{"formula": "GaAl4P5 (010)", "sg": "#44", "case": "terminated by AlP over AlP and GaP", "xc": "r2SCAN meta-GGA", "empty surface states below conduction bottom [eV]": 0.33, "tensile surface stress averaged over directions [N/m]": 0.6}
{"formula": "TiSn3O8", "sg": "Immm", "case": "(001) surface, ending in 2 O over TiSn3O4", "xc": "r2SCAN meta-GGA", "empty surface states below conduction bottom [eV]": 0.13, "tensile surface stress averaged over directions [N/m]": 0.8}
{"formula": "Ba2Sc2O5 (010)", "sg": "#55", "case": "terminated by O over BaSc", "xc": "r2SCAN meta-GGA", "empty surface states below conduction bottom [eV]": 0.30, "tensile surface stress averaged over directions [N/m]": -0.6}